DFT results

DFT (r2SCAN) predicts that Br migration by the interstitial mechanism in SrTiO3 (space group I4/mcm) (tetragonal, charge +1) (remark: The lowest form's or the saddle's largest moves, in the smaller cell and then in HSE06, add up to over 0.8 Å, so HSE06's value is less sure) has an energy barrier for three-dimensional migration of 1.20 eV.
DFT (r2SCAN) predicts that orthorhombic In2AlN3 (indium aluminum nitride) (space group Cmc21, #36) has a wavenumber of the most intense Raman band of 482 1/cm, an area percentage of the strongest Raman peak of 17, an absolute Raman scattering efficiency of the strongest line of 130 ×10⁻⁹ per cm per sr, a Raman efficiency (total) of 780 ×10⁻⁹ per cm per sr and a ⟨ε∞⟩ of 6.09.
DFT (r2SCAN) gives a (011)-oriented surface of orthorhombic NbWB (niobium tungsten boride) (space group Fmmm, #69) a workfunction of 3.83 eV.
DFT (r2SCAN) gives orthorhombic Mg-Ag-Sn compound Mg8Ag2Sn (space group Imm2, #44) an imaginary dielectric function ε2 (interband only) at 3 eV of 7.8 and an imaginary dielectric function ε2 (interband only) at 5 eV of 1.6.
r2SCAN + spin-orbit coupling predicts that orthorhombic MnCoB (manganese cobalt boride) (space group Pnma, #62) has a spin magnetisation of 1.85 T.
DFT (r2SCAN) gives a (0001)-oriented surface of hexagonal YAuGe (yttrium gold germanide) (space group P63mc, #186) (outermost layer half a layer of Y, subsurface Au) a workfunction of 2.38 eV.
hybrid DFT (HSE06) predicts that Sb on the Al site (Sb_Al) in wurtzite AlSb has a (2+/1+) level relative to the valence band maximum of 0.39 eV, a (2+/1+) level's depth below the conduction band minimum of 1.25 eV, a (1+/0) level relative to the valence band maximum of 0.78 eV, a donor ionization energy (1+/0) of 0.86 eV, a (0/2-) level relative to the valence band maximum of 1.58 eV and a (0/2-) level's depth below the conduction band minimum of 0.06 eV.
r2SCAN+rVV10 gives rhombohedral Ba-Ca-Ni-Ga compound BaCaNiGa (space group R3m, #160) a mean atomic volume of 30.8 A^3/atom.
r2SCAN+U+rVV10 predicts that monoclinic KNiPdBr6 (potassium nickel palladium bromide) (space group C2, #5) has an electron DOS mass mde of 8.9 mₑ, a CB effective density of states at 300 K of 6.6e+20 cm⁻³, an energy offset of the next same-spin conduction band of 0.12 eV, an effective mass of holes of 4.0 mₑ, a m*_DOS,h of 4.1 mₑ and an effective DOS Nv (T = 300 K) of 2.1e+20 cm⁻³.
HSE06+BSE gives tetragonal BaAgPO4 (space group I-4, #82) a binding energy E_bind of the lowest momentum-direct exciton of 1.305 eV, an excitation energy of the lowest-lying bright excitonic state of 3.187 eV, a 589 nm reflectivity of 6.794 % and an index of refraction n for 589 nm light of 1.705.
DFT (r2SCAN) predicts that hexagonal Mn-Pt-Zn compound MnPtZn (space group P-62m, #189) has a Fermi-level density of states of 0.41 per eV per atom.
DFT (r2SCAN) predicts that Y2Cu2P3 (space group C2/m) has an elastic constant C46 of -7.8 GPa.
r2SCAN+rVV10 with HSE06 band edges predicts that the cubic CaF2(110)/tetragonal K2MgH4(001) interface, fit 2 has a valence band discontinuity ΔEv (positive if higher in CaF2) of -4.73 eV and a conduction band discontinuity ΔEc (positive if higher in CaF2) of 0.157 eV.
PBEsol+DMFT gives tetragonal Mg-W-Rh compound MgWRh2 (space group P4/mmm, #123) ((100) biaxial strain, ε = +1.5%) a maximum PM-phase persistent d-shell moment of 0.037 μ_B, a largest unscreened (instantaneous) d-shell local moment of 1.179 μ_B and a QP mass enhancement of 1.064.
r2SCAN with HSE06 band edges gives Nb on Hf's site in Ba4Hf3O10 (space group I4/mmm) (site 2a at 0 0 0) an acceptor ionization energy (0/1-) of 4.43 eV.
DFT (r2SCAN) predicts that the (10-1) surface of Sr2NbN3 (space group C2/c) (ending in SrNb over N) has a vertical relaxation of surface strontium (negative towards the centre of the slab) of -0.65 Å and a vertical relaxation of surface niobium (negative towards the centre of the slab) of 0.00 Å.
r2SCAN+rVV10 and r2SCAN predicts that CaC2S2O6F6 (space group R-3) has a wavenumber of the most intense infrared band of 1232 1/cm, an absolute infrared intensity of the most intense band of 3479 km/mol, a ΣI_IR of 6695 km/mol and a maximum polar LO phonon wavenumber of 1311 1/cm.
r2SCAN+rVV10 predicts that monoclinic C8HN4O2Rb (space group P21/c, #14) has a me* at 2° from a of 2.2 mₑ, an effective electron mass at 2° to the ab-plane normal of 8.9 mₑ and a conduction-band effective mass along b of 21 mₑ.
DFT (r2SCAN) gives tetragonal Ba-Pt-Al compound BaPtAl6 (space group P4/mmm, #123) a heat of formation of -0.54 eV atom⁻¹.
DFT (r2SCAN) gives Sc5Ni2Ga5 (space group C2/m) a heat of formation of -0.65 eV atom⁻¹.
hybrid DFT (HSE06) predicts that monoclinic Ag2CuAlO4 (silver copper aluminum oxide) (space group P2/m, #10) has a calculated band-gap energy of 1.41 eV.
hybrid DFT (HSE06) predicts that cubic Cs2HfI6 (cesium hafnium iodide) (space group Fm-3m, #225) has a lowest zone-centre optic mode frequency (negative when imaginary) of 10.27 1/cm.
DFT (r2SCAN) predicts that monoclinic NpFe2Ge2 (neptunium iron germanide) (space group C2/m, #12) has a Np-6d N(EF) per eV per Np atom of 0.51, a Np-5f N(EF) per eV per Np atom of 0.27, a Fe-3d N(EF) per eV per Fe atom of 0.66, a Ge-4s N(EF) per eV per Ge atom of 0.013 and a Ge-4p N(EF) per eV per Ge atom of 0.17.
vdW-DF2 predicts that tetragonal Na2MgSiS4 (space group I-42m, #121) has a lowest zone-centre optic mode frequency (negative when imaginary) of 113.9 1/cm.